{"compound": "LiCeMgAu", "space_group": "P4/nmm", "method": "DFT-r2SCAN", "heat of formation [eV/atom]": -0.4}
{"compound": "rock-salt barium monotelluride", "space_group": "Fm-3m, #225", "system": "+0.75% uniaxial strain along [001]", "method": "DFT (LDA)", "theoretical lowest direct bandgap [eV]": 1.783}
{"compound": "MnTe2 (manganese ditelluride)", "space_group": "Fd-3m, #227", "system": "(001) facet, 5.5 Å film", "method": "DFT-PBE", "magnetic moment per atom [μB/atom]": 1.0}
{"compound": "BN", "space_group": "Fmm2", "system": "sheet, 3 layers", "method": "LAK", "remark": "doubtful: it includes the strain energy of another functional's geometry", "energy of cleavage [J/m2]": 0.1}